DFT results

r²SCAN+rVV10 run on Ru (0001)/ZnGa2O4 (001) stack (remark: this method failed a lab check: a work of adhesion's change between two substrates) finished: work of separation = 1.54 J/m², work of adhesion (at most twice the metal's surface energy) = 1.54 J/m², contact angle = 122 degrees
r²SCAN+rVV10 run on film of ZrS3 (001) on CdZnTe2 (112) [zincblende (110)] finished: work of separation = 0.22 J/m², shortest distance across = 3.65 Å, interface dipole = -0.04 eV
r²SCAN+rVV10 run on film of ThOTe (001) on NaBr (100) finished: work of separation = 0.331 J/m², shortest distance across = 3.15 Å, interface dipole = 0.277 eV
r²SCAN+rVV10 run on Fd-3m Lu2Sn2O7(110) on Cc Cu2GeS3(010) finished: work of separation = 1.00 J/m², shortest distance across = 1.82 Å, interface dipole = -0.58 eV
r²SCAN+rVV10 run on film of hexagonal MoS2 (0001) on BP (111)B finished: work of separation = 0.46 J/m², shortest distance across = 3.32 Å, interface dipole = -0.32 eV
r²SCAN+rVV10 run on film of Fe2B (101) on hexagonal La (0001) finished: work of separation = 2.94 J/m², shortest distance across = 2.56 Å, contact potential = 0.859 eV
r²SCAN+rVV10 run on I41/amd Sn(100) on P-6m2 TaN(10-10), fit 2 finished: work of separation = 0.976 J/m², shortest distance across = 2.33 Å, contact potential = -1.35 eV
r²SCAN+rVV10 run on Fm-3m RbBr(100) on Pa-3 MgTe2(100) finished: work of separation = 0.231 J/m², shortest distance across = 3.60 Å, interface dipole = -0.796 eV
r²SCAN+rVV10 run on Ba (110)/NbC (110) stack finished: work of separation = 2.43 J/m², work of adhesion (at most twice the metal's surface energy) = 0.798 J/m², contact angle = 0 degrees, spacing = 2.23 Å
r²SCAN+rVV10 run on film of V2AlC (10-10) on ScPdSb (110) (remark: this method failed a lab check: work of separation) finished: work of separation = 1.50 J/m²
r²SCAN+rVV10 run on film of CaSe (100) on ScAlN2 (110) [wurtzite (10-10)] finished: work of separation = 0.879 J/m², shortest distance across = 2.41 Å, interface dipole = 0.628 eV
r²SCAN+rVV10 run on film of Nb4O5 (100) on cubic CdS (110) (remark: this method failed a lab check: work of separation) finished: work of separation = 1.68 J/m²
r²SCAN+rVV10 run on Pnma SrZrO3(010) on P-4m2 Ga2AsP(100) [zincblende (110)] finished: work of separation = 1.02 J/m², shortest distance across = 1.92 Å, interface dipole = -1.43 eV
r²SCAN+rVV10 run on Cr (110)/IrSi (011) stack finished: work of separation = 3.92 J/m², work of adhesion (at most twice the metal's surface energy) = 3.92 J/m², contact angle = 75 degrees, spacing = 1.88 Å
r²SCAN+rVV10 run on Pnnm CuSe2(001) on P63mc GaN(10-10), fit 2 (remark: this method failed a lab check: work of separation) finished: work of separation = 1.38 J/m²
r²SCAN+rVV10 run on P-43m Cu3TaS4(110) on Ia-3 Dy2O3(110) finished: work of separation = 1.11 J/m², shortest distance across = 1.85 Å, interface dipole = 1.61 eV
r²SCAN+rVV10 run on Al3Sc (111)/corundum-structured Al2O3 (01−12) stack (remark: this method failed a lab check: a work of adhesion's change between two substrates) finished: work of separation = 1.25 J/m², work of adhesion (at most twice the metal's surface energy) = 1.25 J/m², contact angle = 99.8 degrees
r²SCAN+rVV10 run on Fm-3m LaS(100) on P63/m Si3N4(10-10) (remark: this method failed a lab check: work of separation) finished: work of separation = 2.07 J/m²
r²SCAN+rVV10 run on film of trigonal SiO2 (01-11) on rhombohedral Al2O3 (01-12), coincidence cell 2 finished: work of separation = 1.46 J/m², shortest distance across = 1.56 Å, interface dipole = 0.715 eV
r²SCAN+rVV10 run on CuZn (110)/C54-structured TiSi2 (111) stack finished: work of separation = 2.33 J/m², work of adhesion (at most twice the metal's surface energy) = 2.33 J/m², contact angle = 64 degrees, spacing = 1.49 Å
r²SCAN+rVV10 run on Na(110) on Ca-ended CaTiO3(010) (orthorhombic perovskite structure) (remark: this method failed a lab check: a work of adhesion's change between two substrates) finished: work of separation = 0.56 J/m², work of adhesion (at most twice the metal's surface energy) = 0.53 J/m², contact angle = 0 degrees
r²SCAN+rVV10 run on Fm-3m BaS(100) on P213 RuSi(100) finished: work of separation = 1.63 J/m², shortest distance across = 2.41 Å, interface dipole = -1.47 eV
r²SCAN+rVV10 run on Pm-3m Sr3SnO(110) on I41/amd Sn(100) finished: work of separation = 1.24 J/m², shortest distance across = 2.84 Å, contact potential = -2.10 eV
r²SCAN+rVV10 run on Os (0001)/Sc2O3 (110) stack (remark: this method failed a lab check: a work of adhesion's change between two substrates) finished: work of separation = 1.62 J/m², work of adhesion (at most twice the metal's surface energy) = 1.62 J/m², contact angle = 124 degrees
r²SCAN+rVV10 run on film of SrZn2As2 (0001) on HfS2 (0001) finished: work of separation = 0.36 J/m², shortest distance across = 2.66 Å, interface dipole = -0.54 eV
r²SCAN+rVV10 run on film of HfN (100) on Fe2B (001) finished: work of separation = 3.21 J/m², shortest distance across = 1.55 Å, contact potential = -3.26 eV
r²SCAN+rVV10 run on In(101) on RuB2(210) (ruthenium diboride structure) finished: work of separation = 1.88 J/m², work of adhesion (at most twice the metal's surface energy) = 1.03 J/m², contact angle = 0 degrees, spacing = 1.43 Å
r²SCAN+rVV10 run on film of Na2O (111) on BaCu2O2 (112) finished: work of separation = 0.572 J/m², shortest distance across = 2.06 Å, interface dipole = -1.77 eV
r²SCAN+rVV10 run on Ca (001)/TaC (001) stack finished: work of separation = 1.47 J/m², work of adhesion (at most twice the metal's surface energy) = 1.10 J/m², contact angle = 0 degrees, spacing = 2.49 Å
r²SCAN+rVV10 run on film of ZnF2 (110) on GaP (110) finished: work of separation = 1.00 J/m², shortest distance across = 1.88 Å, interface dipole = 0.65 eV
r²SCAN+rVV10 run on P-3m1 MgCl2(0001) on Pnma Rb2ZnCl4(001) finished: work of separation = 0.169 J/m², shortest distance across = 3.30 Å, interface dipole = 0.103 eV
r²SCAN+rVV10 run on Ag(001) on GaPO4(01−12) (berlinite structure) (remark: this method failed a lab check: a work of adhesion's change between two substrates) finished: work of separation = 0.73 J/m², work of adhesion (at most twice the metal's surface energy) = 0.73 J/m², contact angle = 116 degrees